| crystal | symmetry | case | theory | remark | result |
|---|---|---|---|---|---|
| V3WAl | P-1 | - | DFT-r2SCAN | - | shortest V–V bond length 2.53 Å; V–W nearest-neighbor distance 2.55 Å; V–Al nearest-neighbor distance 2.61 Å |
| Ag2GaBS4(1 0 0) surface | I-4, no. 82 | 13.7-Å-thick slab | DFT-HSE06 | - | calculated bandgap energy 2.19 eV |
| Co2CuAl3 | C2/m | - | DFT-PBEsol | - | average distance from Co to its 8 nearest neighbors 2.477 Å; average distance from Cu to its 8 nearest neighbors 2.493 Å |
| film of Ba on AlAs(110) | - | - | DFT-r2SCAN | - | areal energy density of the interface -1.46 J/m² |
| Ba4Bi2O | I4mm, no. 107 | - | r²SCAN+rVV10 | - | incompressibility 34 GPa |
| SrTiSi2O7 | Cmcm | at 600 K | DFT-r2SCAN | - | κph 2.5 W/m-K; isotopically pure lattice thermal conductivity 2.5 W/m-K; phonon thermal conductivity κph in grains of size 100 nm 2.4 W/m-K; thermal diffusivity α (lattice only) 0.87 mm²/s; constant-volume volumetric heat capacity ρc_v 2.91 MJ/(m³ K); mode-heat-capacity-weighted average anharmonic linewidth as a percentage of frequency 5.8 |
| BaAlSn | P63/mmc, no. 194 | - | DFT-r2SCAN | - | imaginary part of the interband dielectric function at 3 eV 15; imaginary part of the interband dielectric function at 5 eV 6.8 |
| C11H14N2O4 | P-1 | - | r²SCAN+rVV10 | - | E_above_hull 328 meV atom⁻¹; E_coh 4.65 eV/atom; ρ_calc 1.47 g/cm3 |
| YBiO4 | P21/c | - | DFT-r2SCAN | - | number of electrons in occupied 2p states per O atom 4.9; DOS-weighted average of E − E_VBM over occupied O 2p states -1.71 eV |
| CrReOF5·4H2O | P21 | - | r²SCAN+U+rVV10 | the magnetic order is undecided | magnetic moment per atom 0.20 μB per atom |
| Zr4FePt | I422 | - | DFT-r2SCAN | - | ρ_calc 8.59 g/cm3; formation energy with respect to competing phases 60 meV atom⁻¹; E_coh 5.93 eV/atom; DOS at the Fermi level 0.99 per eV per atom |
| Ni2ZnGa4 | R-3m, no. 166 | - | DFT-r2SCAN | - | abs. cross section per particle volume (small sphere in water, 400–700 nm) 16 μm²/μm³; abs. cross section per particle volume (small sphere in water, 700–1350 nm) 3.6 μm²/μm³ |
| LaYCo2 | Pmc21 | - | DFT-r2SCAN | - | Drude plasma frequency 1.36 eV; square root of the mean-square Fermi velocity 1.96 ×10⁵ m/s; product of electrical resistivity ρ and carrier mean free path λ 58.3 ×10⁻¹⁶ Ω m²; lowest Drude plasma frequency 1.23 eV; largest principal plasma frequency 1.58 eV; product of bulk resistivity and mean free path (ρ0λ) along the optimal axis 45.2 ×10⁻¹⁶ Ω m² |
| ZrV3Co4Ge4 | Pm, no. 6 | using the V3WCo4Ge4 cell parameters | AM05 | - | density of states within about 0.4 eV of the Fermi energy 0.841 states/eV per atom |
| CeVSbO6 | P-31c, no. 163 | - | r²SCAN+U shifted to the HSE06 gap | - | calculated offset of the absorption onset above the band gap 0.11 eV; lowest photon energy with direct absorption coefficient α_dir ≥ 10 μm⁻¹ 1.74 eV; direct absorption coefficient at 589 nm 51 per μm; η_max of an ideal 0.5 μm thick solar cell (direct transitions only) 27.9 % |
| Sm2Ti2O7 | Fd-3m | - | DFT-r2SCAN | - | formation enthalpy -3.61 eV/atom |
| monoclinic ZrO2(110)/WS2(0001) interface | - | - | r²SCAN+rVV10 | - | separation work 0.466 J/m²; smallest cross-interface atomic separation 2.84 Å; interface dipole barrier 0.217 eV |
| SnIr2Te6 | C2/m | - | r²SCAN+rVV10 | - | Drude plasma frequency 2.79 eV; square root of the mean-square Fermi velocity 4.50 ×10⁵ m/s; product of electrical resistivity ρ and carrier mean free path λ 31.5 ×10⁻¹⁶ Ω m²; lowest Drude plasma frequency 2.02 eV; largest principal plasma frequency 3.77 eV; product of bulk resistivity and mean free path (ρ0λ) along the optimal axis 19.2 ×10⁻¹⁶ Ω m² |
| KNaSe5 | Cm, no. 8 | - | r²SCAN+rVV10 | - | formation enthalpy -0.61 eV/atom |
| CrCo2 | Fmmm, no. 69 | - | DFT-PBEsol | doubtful: it relaxed to a cell whose proportions differ from the given one's by over 8% | shear sound speed (polycrystalline) 3.872 km/s; θD from elastic constants 591.7 K |
| NiPdIrO6 | P-31c, no. 163 | - | r²SCAN+U | - | average net Bader charge per Ni atom 1.45 e; average net Bader charge per Pd atom 1.54 e; average net Bader charge per Ir atom 2.24 e; average net Bader charge per O atom -0.87 e |
| MgSe2O5 (magnesium diselenite) | Pbcn, no. 60 | lithium interstitial (Li_i) | DFT-HSE06 | further charges may be stable | (+/0) charge transition level above the VBM 2.98 eV; (+/0) charge transition level below the CBM 1.42 eV |
| CdGa4Sb4Se | R3m, no. 160 | - | HSE06 + SOC | - | undoped electrical conductivity over relaxation time along the a axis at 300 K 6.8e-06 ×10¹⁸ per Ω m s; undoped electrical conductivity over relaxation time along the a axis at 600 K 0.0060 ×10¹⁸ per Ω m s; undoped electrical conductivity over relaxation time along the a axis at 900 K 0.078 ×10¹⁸ per Ω m s; relaxation-time-normalized electrical conductivity of the undoped crystal parallel to the c axis at 300 K 4.5e-06 ×10¹⁸ per Ω m s; relaxation-time-normalized electrical conductivity of the undoped crystal parallel to the c axis at 600 K 0.0039 ×10¹⁸ per Ω m s; relaxation-time-normalized electrical conductivity of the undoped crystal parallel to the c axis at 900 K 0.043 ×10¹⁸ per Ω m s |
| spinel nickel cobalt sulphide | - | - | DFT-r2SCAN | - | magnetic moment per atom 0.00 μB per atom |